First-principles data

SmCoGa5 (space group P4/mmm) | r²SCAN | imaginary part of the interband dielectric function at 3 eV 22 | imaginary part of the interband dielectric function at 5 eV 7.7